GeTaF7 (P21) was studied in r2SCAN and r2SCAN+rVV10 (remark: signs depend on the cell's orientation), where its electrons' part of the Pockels coefficient (r22) equals 1.16 pm/V, its electrons' part of the Pockels coefficient (r32) equals -0.27 pm/V, its electrons' part of the Pockels coefficient (r12) equals 0.08 pm/V, its electrons' part of the Pockels coefficient (r63) equals -0.04 pm/V, its electrons' part of the Pockels coefficient (r61) equals 0.08 pm/V and its electrons' part of the Pockels coefficient (r52) equals -0.04 pm/V. NaLaSe2O6 (P21/c) was studied in r2SCAN, where its r2SCAN gap without the coupling equals 4.09 eV. PbTlLiO4 (Imma) was studied in HSE06, where its magnetic moment equals 0.00 μB/atom. Sr4GeI4 (C2/m) was studied in r2SCAN+rVV10, where its mean Bader charge (Sr) equals 1.43 e, its mean Bader charge (Ge) equals -2.40 e and its mean Bader charge (I) equals -0.83 e.